LuThSi2 (C2/c), (001) surface / r²SCAN (remark: on (001), next to Lu, Si and Th) / EFS(N₂ dissociation, adjacent fragments, r²SCAN) -3.18 eV